Task: estimate the DFT (PBEsol) result for Hg4MgS5 [R3m].
Answer: E_form -0.44 eV atom⁻¹

Q: What does SCAN give for Sr2BiNbO6 [R-3] (remark: doubtful: it includes the strain energy of another functional's geometry)?
A: The E_form is -2.71 eV atom⁻¹.

Q: What does r2SCAN+rVV10 give for PdSn4S3 [Pm]?
A: The E_form is -0.44 eV atom⁻¹.

Q: What does DFT (r2SCAN) give for CaHfN2 [P6_3/mmc]?
A: The E_form is -1.79 eV atom⁻¹.

Q: What does DFT (LDA) give for TiVCSi [P-3m1] (remark: doubtful: it includes the strain energy of another functional's geometry)?
A: The E_form is -0.75 eV atom⁻¹.

Q: What does hybrid DFT (HSE06) give for ScCo4Sb2 [P4_2/mnm] (remark: doubtful: it includes the strain energy of another functional's geometry)?
A: The E_form is -0.31 eV atom⁻¹.

Task: estimate the DFT (PBEsol) result for Ti2MoAl [P4/mmm].
Answer: E_form -0.35 eV atom⁻¹

Q: What does DFT (r2SCAN) give for Y2Fe2Si2C [C2/m]?
A: The E_form is -0.62 eV atom⁻¹.